{"formula": "cubic Pb2MgWO6", "sg": "Fm-3m", "xc": "DFT-r2SCAN", "ΔH_f [eV atom⁻¹]": -2.1}
{"formula": "CaScPuO6", "sg": "P-31c", "xc": "DFT-r2SCAN", "ΔH_f [eV atom⁻¹]": -3.0}
{"formula": "monoclinic FeNi3Cu4", "sg": "C2/m", "xc": "DFT-r2SCAN", "ΔH_f [eV atom⁻¹]": 0.0}
{"formula": "FeRh2Pt3", "sg": "P3m1", "xc": "optB88-vdW", "remark": "doubtful: it includes the strain energy of another functional's geometry", "ΔH_f [eV atom⁻¹]": 0.0}
{"formula": "trigonal Mg3Pd4Zn2", "sg": "P-3m1", "xc": "BEEF-vdW", "ΔH_f [eV atom⁻¹]": -0.6}
{"formula": "tetragonal Pb2CaAsBr2Cl", "sg": "P4/mmm", "xc": "DFT (LDA)", "ΔH_f [eV atom⁻¹]": -1.1}
{"formula": "hexagonal Ba2Ag2AsBi", "sg": "P-6m2", "xc": "DFT-HSE06", "ΔH_f [eV atom⁻¹]": -0.8}
{"formula": "Zr3Sb", "sg": "I-4", "xc": "revTPSS", "ΔH_f [eV atom⁻¹]": -0.5}
{"formula": "Ac4InTe3", "sg": "Pm-3m", "xc": "r2SCAN+rVV10", "ΔH_f [eV atom⁻¹]": -1.5}
{"formula": "cubic Ti2O3", "sg": "Ia-3", "xc": "vdW-DF-C09", "ΔH_f [eV atom⁻¹]": -3.2, "measured": "Ti2O3 (s-A (low-temperature), R-3c): formation enthalpy -1520.8 kJ/mol (298 K)"}
{"formula": "rock-salt ThC", "sg": "Fm-3m", "xc": "DFT-HSE06", "ΔH_f [eV atom⁻¹]": -0.4, "measured": "formation enthalpy -29.6 kcal/mol (298.15 K, combustion calorimetry)"}
{"formula": "Y11ScIn12S36", "sg": "Pm", "xc": "HSE06+D3", "ΔH_f [eV atom⁻¹]": -1.5}
{"formula": "monoclinic RbNa2In3I6", "sg": "C2/m", "xc": "r2SCAN+rVV10", "ΔH_f [eV atom⁻¹]": -1.0}
{"formula": "cubic Ti3Ge", "sg": "Pm-3n", "xc": "DFT-HSE06", "ΔH_f [eV atom⁻¹]": -0.4}
{"formula": "monoclinic NbSe3", "sg": "P21/m", "xc": "optB88-vdW", "ΔH_f [eV atom⁻¹]": -0.7}
{"formula": "monoclinic La3Co4Zn2", "sg": "C2/m", "xc": "DFT-r2SCAN", "ΔH_f [eV atom⁻¹]": -0.1}
{"formula": "monoclinic TlPb2PuBr8", "sg": "P2/m", "xc": "r2SCAN+rVV10", "ΔH_f [eV atom⁻¹]": -1.3}
{"formula": "tetragonal Rb2NaEuF6", "sg": "I4/m", "xc": "DFT-r2SCAN", "ΔH_f [eV atom⁻¹]": -3.4}
{"formula": "trigonal Co5Pd4Ni", "sg": "P3m1", "xc": "PET-OMat-S (machine-learned potential)", "ΔH_f [eV atom⁻¹]": 0.1}
{"formula": "Zn2Mo3O8", "sg": "P63mc", "xc": "BLYP", "ΔH_f [eV atom⁻¹]": -1.9}
{"formula": "rhombohedral NdBiO3", "sg": "R3c", "xc": "DFT-r2SCAN", "ΔH_f [eV atom⁻¹]": -2.4}
{"formula": "C6H4CdN4S2", "sg": "P21/m", "xc": "r2SCAN+rVV10", "ΔH_f [eV atom⁻¹]": 0.0}
{"formula": "monoclinic AgZnGaS3", "sg": "Cm", "xc": "DFT-r2SCAN", "ΔH_f [eV atom⁻¹]": -0.7}
{"formula": "hexagonal TiRhGa", "sg": "P63/mmc", "xc": "DFT-r2SCAN", "ΔH_f [eV atom⁻¹]": -0.8}
{"formula": "orthorhombic Li3GaF6", "sg": "Pna21", "xc": "DFT-r2SCAN", "ΔH_f [eV atom⁻¹]": -3.1}
{"formula": "monoclinic C24H18Cu2I2N4O3", "sg": "C2", "xc": "r2SCAN+rVV10", "ΔH_f [eV atom⁻¹]": -0.1}
{"formula": "monoclinic Au2AgCoIn2", "sg": "C2", "xc": "MACE-MPA-0 (machine-learned potential)", "remark": "not the ground state", "ΔH_f [eV atom⁻¹]": 0.1}